Calculated properties

| Crystal | Space group | Functional | Volume [Å³/atom] |
|---|---|---|---|
| RbBrF2 | #166 | r2SCAN | 27 |
| CsH3P2O6 | #2 | r2SCAN | 14 |
| In4NPAs2 | P-4m2 | LDA | 23 |
| GdCoSi3 | #42 | HSE06 | 15 |